Compound	Space group	Functional	Remark	Total spin moment [μB per formula unit]
SmErO3	Pnma	r2SCAN+rVV10	4f moments left out	0.00
Cu2ZrO3	P21/c	DFT (r2SCAN)	-	0.00
AgBO2	Cc	DFT (r2SCAN)	-	0.00
K4NiO4	C2/m	DFT (LDA)	another spin order may be lower	2.00
K2UGeO6	P4_2/m	r2SCAN+rVV10	-	0.00
Mn2SO4	Pnma	PBE+U	-	0.00
SnGe2O6	P321	DFT (r2SCAN)	-	0.00
Sc3Ru3CP2	P-62m	DFT (r2SCAN)	-	0.00
TmRhSn	P-62m	DFT-PBE	4f moments left out	0.00
Co3RhSi2	R-3m	DFT (r2SCAN)	the magnetic order is undecided	0.00
P2-type sodium cobalt oxide	-	r2SCAN+rVV10	-	0.00
LiSi2N3	Cmc2_1	DFT (r2SCAN)	-	0.00
CuAgBi	P3	r2SCAN+rVV10	-	0.00
Li2SrMgF6	P1	hybrid DFT (HSE06)	-	0.00
Cu2NiO4	C2/m	DFT (r2SCAN)	the magnetic order is undecided	0.26
Sr2CoMoO6	I4/m	DFT (r2SCAN)	other calculations of this phase find no net moment	3.0
CuSeS	Pca21	DFT (r2SCAN)	-	0.00
SrTiNb2N5	P2_1/c	DFT (r2SCAN)	-	0.00
AgUF6	P42/mcm	hybrid DFT (HSE06)	-	0.00
C10H13Cl3N4Ni	Cc	r2SCAN+rVV10	-	2.00
dicalcium silicide	Fm-3m	r2SCAN+rVV10	-	0.00
NaMg3Tl3Pb	R-3m	DFT (r2SCAN)	-	0.00
Hf2TiN3	I4/mmm	DFT (r2SCAN)	-	0.00
perovskite cadmium titanate	Pnma	r2SCAN+U	-	0.00